Task: estimate the r²SCAN with HSE06 band edges result for a Ti vacancy in strontium titanium oxide (Imma, No. 74) (Δμ at the growth limit of lowest defect ΔH<sub>f</sub>) (remark: further charges may be stable; By its imaginary polar vibration the perfect crystal would distort at 0 K, and these numbers are for the undistorted form).
Answer: charge-state +2 formation energy (E<sub>F</sub> at the VB maximum) 3.38 eV, charge-state +1 formation energy (E<sub>F</sub> at the VB maximum) 4.28 eV, charge-state 0 formation energy (E<sub>F</sub> at the VB maximum) 5.37 eV, charge-state -1 formation energy (E<sub>F</sub> at the VB maximum) 6.75 eV, charge-state -2 formation energy (E<sub>F</sub> at the VB maximum) 8.35 eV and charge-state -4 formation energy (E<sub>F</sub> at the VB maximum) 9.65 eV

Q: What does r²SCAN+rVV10 give for La<sub>4</sub>B<sub>4</sub>Br<sub>5</sub> (C2/m, No. 12)?
A: The d<sub>NN</sub>(B–B) is 1.59 Å, the nearest-neighbour La–B distance is 2.63 Å and the nearest-neighbour La–Br distance is 3.07 Å.

Q: What does SCAN give for Ir5CuAl4 (P4/mmm) (remark: doubtful: it includes the strain energy of another functional's geometry)?
A: The formation energy is -0.93 eV/atom.

Q: What does r²SCAN+U+rVV10 give for FeSi<sub>2</sub>O<sub>6</sub> (C2/c, No. 15)?
A: The nearest-neighbour Si–O distance is 1.61 Å and the nearest-neighbour Fe–O distance is 1.81 Å.

Task: estimate the r²SCAN result for ordered Hf<sub>0.5</sub>Ti<sub>1.5</sub>N (P-3m1, No. 164).
Answer: bare conduction-electron plasma energy E<sub>p</sub> 2.82 eV, smallest principal value of unscreened ħω_p 2.61 eV, lowest plasmon excitation energy 15.54 eV, absorptance averaged over the solar spectrum in the opaque limit 49 %, visible transmittance T<sub>vis</sub> at a film thickness of 10 nm 27 % and bandwidth of hyperbolic dispersion 0.00 eV

Task: estimate the HSE06 with spin–orbit coupling result for electrons in CaAg<sub>2</sub>GeSe<sub>4</sub> (I222, No. 23).
Answer: peak thermoelectric power factor per relaxation time at room temperature for a thermopower magnitude of 100 μV/K or more 3.7 ×10¹⁰ W/(m K² s), peak thermoelectric power factor per relaxation time at 600 K for a thermopower magnitude of 100 μV/K or more 12 ×10¹⁰ W/(m K² s) and peak thermoelectric power factor per relaxation time at 900 K for a thermopower magnitude of 100 μV/K or more 33 ×10¹⁰ W/(m K² s)

Task: estimate the r²SCAN result for Li<sub>3</sub>Sc(BO<sub>3</sub>)<sub>2</sub> (P2<sub>1</sub>/c, No. 14).
Answer: m<sub>h</sub>* (15° from a) 2.1 m_0, hole effective mass m<sub>h</sub>* at 15° from the (001) normal 5.7 m_0 and b-axis hole mass m<sub>h</sub>,b 7.0 m_0

Task: estimate the r²SCAN result for Li<sub>2</sub>Bi(CO<sub>3</sub>)(PO<sub>4</sub>) (P2<sub>1</sub>, No. 4).
Answer: volume per atom 12.4 Å³ per atom

Q: What does r²SCAN+rVV10 give for CsBeAuS2 (Cmme)?
A: The nearest-neighbour Be–S distance is 2.15 Å, the nearest-neighbour Au–S distance is 2.35 Å and the nearest-neighbour Cs–S distance is 3.53 Å.

Task: estimate the r²SCAN result for BaBAsO5 (P3121) (at 300 K).
Answer: median speed of the phonons responsible for heat conduction along the hardest heat-flow direction 2.1 km s⁻¹

Q: What does r²SCAN shifted to the HSE06 gap give for germanium(II) sulfide (Fddd, No. 70)?
A: The computed onset energy in excess of the band gap E<sub>g</sub> is 0.25 eV, the E<sub>onset</sub> (direct absorption, α = 10/μm) is 1.69 eV, the coefficient of direct absorption for 589 nm light is 22 per μm and the ideal solar cell efficiency for a 0.5 μm thick absorber with direct absorption only is 26.2 %.

Q: What does r²SCAN give for Na<sub>4</sub>TlCe<sub>3</sub>S<sub>8</sub> (R-3m, No. 166)?
A: The magnetization M is 0.05 Bohr magnetons per atom.